| compound | symmetry | system | functional | remark | (S²σ/τ)_max at T = 300 K [×10¹⁰ W/(m K² s)] | (S²σ/τ)_max at T = 600 K [×10¹⁰ W/(m K² s)] | (S²σ/τ)_max at T = 900 K [×10¹⁰ W/(m K² s)] |
|---|---|---|---|---|---|---|---|
| AgAuS | P2_1/m | electrons in the conduction band | r²SCAN+SOC | The undoped crystal's own electrons and holes change the coefficient by 10 μV/K or more up to 10¹⁸ per cm³ at 600 K and up to 10¹⁹ at 900 K, and the second set's often at heavier doping and lower temperature too. Those values hang on the gap, and on giving electrons and holes the same relaxation time. r2SCAN usually makes a gap too narrow. HSE06 gives these bands a gap of 0.75 eV | 2.4 | 6.5 | 12 |